rVV10 gives ZrSe2I2 (space group C2/m) a unit cell volume (20 atoms) of 657.8 Å³ and a volume per atom of 32.89 Å³.

PET-OMat-S (machine-learned potential) gives cubic potassium fluorosilicate (space group Fm-3m) a unit cell volume (36 atoms) of 563.2 Å³.

DFT-r2SCAN predicts that CaIn6Bi (space group Cmmm) has a unit cell volume of 440.8 Å³, a number of formula units Z of 2 and a volume per atom of 27.55 Å³.

DFT-r2SCAN gives VWMoCr (space group F-43m) a unit cell volume (Z = 4) of 227.7 Å³.

MACE-MPA-0 (machine-learned potential) gives Ni2AuSn2 (space group P3m1) a unit cell volume of 87.00 Å³ and a number of atoms in the cell of 5.

PET-OMAD-S (machine-learned potential) predicts that Au3In2Ag (space group C2/m) (remark: doubtful: it relaxed to a cell whose proportions differ from the given one's by over 8%) has a unit cell volume of 225.3 Å³ and a number of formula units Z of 2.

DFT-r2SCAN predicts that orthorhombic perovskite yttrium scandate has a unit cell volume (Z = 4) of 245.0 Å³ and a volume per atom of 12.25 Å³.

DFT (LDA) gives BeGeN2 (space group I-42d) a unit cell volume (16 atoms) of 143.2 Å³.

PET-OMat-S (machine-learned potential) predicts that Ga6P5As (space group Pmm2) has a unit cell volume (Z = 1) of 255.9 Å³.

DFT-r2SCAN gives NaVWO6 (space group P-3) a unit cell volume of 224.3 Å³ and a number of atoms in the cell of 18.

DFT (LDA) gives ordered HgS0.25Se0.25Te0.5 (space group Amm2) a unit cell volume of 479.0 Å³ and a number of atoms in the cell of 16.

DFT-r2SCAN predicts that Dy3YN4 (space group P6_3/mmc) has a unit cell volume of 273.3 Å³ and a number of formula units Z of 2.